compound	space group	system	theory	average surface stress (f_xx + f_yy)/2 (positive in tension) [N/m]
Tl3AsO4(10-10) surface	P6_3	outermost layer Tl, subsurface O and Tl	r2SCAN	0.1
intermetallic Zr5Sn3(10-10) surface	P6_3/mcm	outermost layer Sn, subsurface Zr	r2SCAN	3.1
Nb2FeB2 (niobium iron boride)	P4/mbm	(201) surface plane, outermost layer B, subsurface Nb	r2SCAN	3.3
MnIr6Al5	Cmmm	(100) surface, ending in MnIr6Al5 over MnIr6Al5	r2SCAN	4.4